Simulation summary

At the HSE06+D3 level, tetragonal Ruddlesden-Popper Sr3Hf2O7 shows a unit cell volume (24 atoms) of 344.2 Å³ and a volume per atom of 14.34 Å³. At the r2SCAN meta-GGA level, tetragonal NdCoSiF [#129] shows a unit cell volume (8 atoms) of 125.5 Å³. According to r2SCAN meta-GGA, orthorhombic V5Be2B4 [#71] has a unit cell volume (22 atoms) of 205.3 Å³ and a volume per atom of 9.330 Å³. At the rev-vdW-DF2 level, PtMoSe3Te [P3m1] shows a unit cell volume of 133.2 Å³ and a number of atoms in the cell of 6. At the r2SCAN+rVV10 level, Tl3AcSc2Se6 [C2/m] shows a unit cell volume of 679.4 Å³, a number of atoms in the cell of 24 and a volume per atom of 28.31 Å³. At the DFT (PBEsol) level, Lu2SSe2 [Imm2] (remark: doubtful: it relaxed to a cell whose proportions differ from the given one's by over 8%) shows a unit cell volume (Z = 2) of 256.3 Å³ and a volume per atom of 25.63 Å³. According to DFT-LDA, hexagonal Cr4NiGaC2 [#187] has a unit cell volume (Z = 1) of 81.06 Å³ and a volume per atom of 10.13 Å³. At the vdW-DF-C09 level, cubic CaCu4In [#216] shows a unit cell volume (24 atoms) of 364.8 Å³ and a volume per atom of 15.20 Å³. According to SevenNet-l3i5 (machine-learned potential), monoclinic Rb2CaZn2Se4 [#12] has a unit cell volume of 528.3 Å³ and a number of formula units Z of 2. At the r2SCAN+U level, tetragonal IrV2O6 [#136] shows a unit cell volume (Z = 2) of 182.9 Å³. At the r2SCAN meta-GGA level, NaLiBa2H6 [Fm-3m] shows a unit cell volume of 556.4 Å³ and a number of atoms in the cell of 40. At the rVV10 level, trigonal HfSn2SSe5 [#156] shows a unit cell volume of 236.3 Å³, a number of atoms in the cell of 9 and a volume per atom of 26.26 Å³. According to SevenNet-l3i5 (machine-learned potential), rhombohedral SrMg2P2O8 [#160] has a unit cell volume (hexagonal axes) of 449.4 Å³ and a number of formula units Z of 3. According to r2SCAN+rVV10, trigonal SrCa2Sn3N6 [#164] has a unit cell volume of 160.8 Å³ and a number of atoms in the cell of 12. At the r2SCAN meta-GGA level, trigonal K6CrMoO7F4 [#156] shows a unit cell volume of 333.4 Å³ and a number of atoms in the cell of 19. At the DFT-LDA level, cubic ScNi2Sb [#225] shows a unit cell volume of 227.2 Å³, a number of atoms in the cell of 16 and a volume per atom of 14.20 Å³. At the DFT (PBEsol) level, rhombohedral Sc4Ag2LiAl [#166] shows a unit cell volume (hexagonal axes, 24 atoms) of 467.4 Å³. According to DFT-LDA, triclinic C12H16NiO2S8 [#2] has a unit cell volume (39 atoms) of 430.5 Å³. According to r2SCANh, orthorhombic ZnAlAsTe [#31] has a unit cell volume (Z = 2) of 203.5 Å³ and a volume per atom of 25.44 Å³. According to r2SCAN meta-GGA, Ba2Ag2CoO2Se2 [I4/mmm] (remark: doubtful: it relaxed to a cell whose proportions differ from the given one's by over 8%) has a unit cell volume (18 atoms) of 358.9 Å³. At the LAK level, tetragonal Cd2SSe [#115] shows a unit cell volume of 114.1 Å³ and a number of atoms in the cell of 4. According to HSE06 hybrid DFT, tetragonal LaYRu2Si2 [#99] has a unit cell volume of 121.8 Å³ and a number of atoms in the cell of 6. At the AM05 level, tetragonal TiMo7 [#123] shows a unit cell volume (8 atoms) of 121.6 Å³. According to DFT (PBEsol), triclinic InAl2GaP2Sb2 [#1] has a unit cell volume of 203.7 Å³ and a number of atoms in the cell of 8. According to r2SCAN meta-GGA, orthorhombic InAlP2 [#26] has a unit cell volume (8 atoms) of 183.4 Å³ and a volume per atom of 22.92 Å³. According to DFT-LDA, marcasite-type nickel diantimonide has a unit cell volume of 121.9 Å³, a number of formula units Z of 2 and a volume per atom of 20.32 Å³. At the HISS+SOC level, tetragonal LuSc3S4F4 [#107] shows a unit cell volume of 337.3 Å³, a number of formula units Z of 2 and a volume per atom of 14.05 Å³. At the PET-OMat-S (machine-learned potential) level, cubic Nb4CN3 [#221] shows a unit cell volume of 89.23 Å³ and a number of formula units Z of 1. According to DFT-LDA, tetragonal NiCu2Al4 [#139] has a unit cell volume of 187.8 Å³, a number of atoms in the cell of 14 and a volume per atom of 13.42 Å³. According to optB86b-vdW, LiB6C8N6 [Pmm2] has a unit cell volume of 179.3 Å³, a number of formula units Z of 1 and a volume per atom of 8.540 Å³. According to PET-OMat-S (machine-learned potential), trigonal Ga3AsBi2 [#156] has a unit cell volume of 182.3 Å³ and a number of atoms in the cell of 6. At the r2SCAN+rVV10 level, orthorhombic HgCdPBr [#51] shows a unit cell volume (16 atoms) of 462.2 Å³ and a volume per atom of 28.89 Å³.